Task: estimate the r²SCAN+rVV10 result for C3H6N8O (P21/c).
Answer: hole effective mass along the b axis 3.9 mₑ and c-axis hole effective mass 6.1 mₑ

Task: estimate the r²SCAN result for CrB-type VB.
Answer: formation enthalpy -0.92 eV/atom
When VB (Cmcm) is measured, the formation enthalpy is -138.49 kJ/mol, or -0.71768 eV/atom (298 K).

Q: What does r²SCAN give for barium titanium sulfide (BaTiS3) (Cc)?
A: The energy above the convex hull is 0.0 meV per atom, the cohesive energy is 5.07 eV/atom and the D_calc is 3.94 g/cc.

Q: What does r²SCAN+rVV10 shifted to the HSE06 gap give for cesium potassium neptunium sulfide (CsKNpS3) (C2/c)?
A: The long-wavelength limit of the optical refractive index n∞ is 2.05, the high-frequency dielectric constant is 4.19, the 589 nm refractive index is 2.26, the static electronic birefringence is 0.281, the birefringence at 589 nm is 0.593 and the photon energy hν at the 1 per micron onset of direct absorption is 2.36 eV.

Task: estimate the HSE result for the Cr-Au compound CrAu4 (C2/m) (under biaxial strain of +1.5% in the (001) plane).
Answer: total magnetic moment per atom 0.00 Bohr magnetons per atom

Task: estimate the r²SCAN+rVV10, from the optical spectrum result for lead telluride (PbTe3) (P4/mmm).
Answer: free-carrier plasma energy 7.55 eV

Q: What does r²SCAN give for O-terminated diamond(111) with a TiRe overlayer?
A: The interfacial energy per unit area (γ_int) is -6.07 J m⁻².

Q: What does r²SCAN+rVV10 give for KPrGeS4 (P2_1)?
A: The electron DOS mass mde is 2.2 mₑ, the 300 K effective density of conduction-band states NC is 8.4e+19 cm^-3, the energy separation to the next conduction band is 0.38 eV, the hole effective mass mh* is 0.87 mₑ, the m*_DOS,h is 2.2 mₑ and the effective density of states at the valence band edge at room temperature is 8.3e+19 cm^-3.

Task: estimate the HSE06 + SOC result for electrons in ordered SnSe0.5S1.5 (Cm).
Answer: S at carrier concentration 1e+18 cm⁻³ and T = 600 K -632 μV/K, S at carrier concentration 1e+19 cm⁻³ and T = 600 K -434 μV/K, S at carrier concentration 1e+20 cm⁻³ and T = 600 K -242 μV/K and S at carrier concentration 1e+21 cm⁻³ and T = 600 K -85 μV/K

Task: estimate the GGA-PBEsol result for the Ca-Cu-Zn compound CaCu2Zn3 (P6/mmm).
Answer: minimum optical phonon frequency ω_min at the Γ point (imaginary modes negative) 93.32 cm⁻¹, e-ph resistivity at room temperature (I ∥ ab) 10.95 uOhm cm, 300 K lattice-scattering resistivity along c 6.478 uOhm cm, electron-phonon coupling constant λ 0.340 and electron mean free path (EMFP) at room temperature 12.19 nm

Task: estimate the GGA-PBEsol result for Ge at the P position (GeP) in AgZrPO5 (C2/c) (substitution level 1/4).
Answer: M_tot per cell 1 μ_B and maximum local spin moment 0.186 μ_B

Task: estimate the r²SCAN+rVV10 result for LiBaTe2 (P4/nmm).
Answer: bandwidth of hyperbolic dispersion 1.68 eV and mean ε2 over 800–2500 nm (interband only, no Drude term) 0.24